| crystal | space group | functional | volume [Å³/atom] |
|---|---|---|---|
| HfNb₄In | Cmmm | r2SCAN meta-GGA | 20 |